With r2SCAN, we obtain for scandium zirconium titanium nitride (Sc₂ZrTiN₄) [P2/m] a free-carrier plasma energy without interband screening of 5.61 eV, a smallest eigenvalue of the unscreened plasma frequency tensor of 5.34 eV, an energy of the lowest plasmon mode of 2.16 eV, a width Δ(ħω) of the transparency band above the plasmon of 0.00 eV, a localised surface plasmon Q factor (−ε1/ε2) for 633 nm light of 0.98 and a percentage of solar radiation absorbed by an opaque slab of 42 %.
Calculations on ordered TaTe₀.₅S₁.₅ [Imm2] with r²SCAN+rVV10 yield a free-carrier plasma energy without interband screening of 2.36 eV, a smallest eigenvalue of the unscreened plasma frequency tensor of 0.63 eV, an energy of the lowest plasmon mode of 20.82 eV, a percentage of solar radiation absorbed by an opaque slab of 69 %, a visible light transmittance of a 10 nm film of 63 % and a hyperbolic window width of 0.51 eV.
With r2SCAN, we obtain for Ca₃Au₃Al intermetallic [C2/m] a free-carrier plasma energy without interband screening of 3.42 eV, a smallest eigenvalue of the unscreened plasma frequency tensor of 2.38 eV, an energy of the lowest plasmon mode of 9.24 eV, a localised surface plasmon Q factor (−ε1/ε2) for 633 nm light of 0.96, a percentage of solar radiation absorbed by an opaque slab of 33 % and a visible light transmittance of a 10 nm film of 41 %.
With r2SCAN, we obtain for copper titanium nitride (CuTi₄N₃) [P6₃/mmc] a free-carrier plasma energy without interband screening of 3.41 eV, a smallest eigenvalue of the unscreened plasma frequency tensor of 2.96 eV, an energy of the lowest plasmon mode of 13.09 eV, a localised surface plasmon Q factor (−ε1/ε2) for 633 nm light of 0.31, a percentage of solar radiation absorbed by an opaque slab of 37 % and a visible light transmittance of a 10 nm film of 30 %.
Calculations on Mg₄Pd₃Cu intermetallic [R-3m] with r2SCAN yield a free-carrier plasma energy without interband screening of 7.74 eV, a smallest eigenvalue of the unscreened plasma frequency tensor of 7.49 eV, an energy of the lowest plasmon mode of 12.28 eV, a localised surface plasmon Q factor (−ε1/ε2) for 633 nm light of 2.1, a percentage of solar radiation absorbed by an opaque slab of 20 % and a visible light transmittance of a 10 nm film of 48 %.
Calculations on zirconium nickel phosphide (ZrNi₄P₂) [P4₂/mnm] with r2SCAN yield a free-carrier plasma energy without interband screening of 3.31 eV, a smallest eigenvalue of the unscreened plasma frequency tensor of 3.17 eV, a localised surface plasmon Q factor (−ε1/ε2) for 633 nm light of 0.04, a percentage of solar radiation absorbed by an opaque slab of 44 %, a visible light transmittance of a 10 nm film of 34 % and an average interband ε₂ between 800 and 2500 nm of 40.
With r2SCAN, we obtain for Ta3NbOs2 [Cmmm] a free-carrier plasma energy without interband screening of 4.26 eV, a smallest eigenvalue of the unscreened plasma frequency tensor of 3.90 eV, an energy of the lowest plasmon mode of 15.80 eV, a percentage of solar radiation absorbed by an opaque slab of 40 %, a visible light transmittance of a 10 nm film of 13 % and a hyperbolic window width of 0.00 eV.
With r2SCAN, we obtain for BaPt₂AlSn intermetallic [P2₁/m] a free-carrier plasma energy without interband screening of 3.96 eV, a smallest eigenvalue of the unscreened plasma frequency tensor of 3.33 eV, an energy of the lowest plasmon mode of 11.91 eV, a localised surface plasmon Q factor (−ε1/ε2) for 633 nm light of 0.44, a percentage of solar radiation absorbed by an opaque slab of 38 % and a visible light transmittance of a 10 nm film of 35 %.
Calculations on Cu₂Ag₅Au₅ intermetallic [C2/m] with r2SCAN yield a free-carrier plasma energy without interband screening of 7.37 eV, a smallest eigenvalue of the unscreened plasma frequency tensor of 7.09 eV, a localised surface plasmon Q factor (−ε1/ε2) for 633 nm light of 4.7, a percentage of solar radiation absorbed by an opaque slab of 18 %, a visible light transmittance of a 10 nm film of 55 % and a hyperbolic window width of 0.00 eV.
With r2SCAN, we obtain for Mg₃Pt₅ intermetallic [Pbam] a free-carrier plasma energy without interband screening of 4.15 eV, a smallest eigenvalue of the unscreened plasma frequency tensor of 3.96 eV, a localised surface plasmon Q factor (−ε1/ε2) for 633 nm light of 0.39, a percentage of solar radiation absorbed by an opaque slab of 33 %, a visible light transmittance of a 10 nm film of 21 % and a hyperbolic window width of 0.00 eV.
With r2SCAN, we obtain for PdPtCuIn [I-4m2] a free-carrier plasma energy without interband screening of 6.85 eV, a smallest eigenvalue of the unscreened plasma frequency tensor of 5.89 eV, a localised surface plasmon Q factor (−ε1/ε2) for 633 nm light of 0.33, a percentage of solar radiation absorbed by an opaque slab of 34 %, a visible light transmittance of a 10 nm film of 29 % and a hyperbolic window width of 0.00 eV.
Calculations on La₂Ag₂Ga₃ intermetallic [C2/m] with r2SCAN yield a free-carrier plasma energy without interband screening of 3.42 eV, a smallest eigenvalue of the unscreened plasma frequency tensor of 3.04 eV, an energy of the lowest plasmon mode of 12.31 eV, a localised surface plasmon Q factor (−ε1/ε2) for 633 nm light of 0.06, a percentage of solar radiation absorbed by an opaque slab of 40 % and a visible light transmittance of a 10 nm film of 21 %.
With r2SCAN, we obtain for ZrPt₂Cu intermetallic [Pmmn] a free-carrier plasma energy without interband screening of 4.95 eV, a smallest eigenvalue of the unscreened plasma frequency tensor of 3.47 eV, an energy of the lowest plasmon mode of 13.43 eV, a percentage of solar radiation absorbed by an opaque slab of 44 %, a visible light transmittance of a 10 nm film of 19 % and a hyperbolic window width of 0.00 eV.
With r2SCAN, we obtain for yttrium molybdenum nitride (Y₃Mo₂N₆) [I4/mmm] a free-carrier plasma energy without interband screening of 3.95 eV, a smallest eigenvalue of the unscreened plasma frequency tensor of 1.47 eV, an energy of the lowest plasmon mode of 13.54 eV, a percentage of solar radiation absorbed by an opaque slab of 54 %, a visible light transmittance of a 10 nm film of 63 % and a hyperbolic window width of 0.00 eV.
With r2SCAN, we obtain for vanadium tungsten boride (VWB₂) [Pmc2₁] a free-carrier plasma energy without interband screening of 5.44 eV, a smallest eigenvalue of the unscreened plasma frequency tensor of 4.93 eV, a localised surface plasmon Q factor (−ε1/ε2) for 633 nm light of 0.04, a percentage of solar radiation absorbed by an opaque slab of 39 %, a visible light transmittance of a 10 nm film of 24 % and a hyperbolic window width of 0.00 eV.
With r2SCAN, we obtain for Y₂ScAl intermetallic [Imm2] a free-carrier plasma energy without interband screening of 2.84 eV, a smallest eigenvalue of the unscreened plasma frequency tensor of 2.34 eV, an energy of the lowest plasmon mode of 12.96 eV, a percentage of solar radiation absorbed by an opaque slab of 44 %, a visible light transmittance of a 10 nm film of 25 % and a hyperbolic window width of 0.00 eV.